With PBE, we obtain for ordered In2.5Al0.5N2P (space group Cm) a unit-cell volume of 430.4 Å³ and a number of atoms in the cell of 24.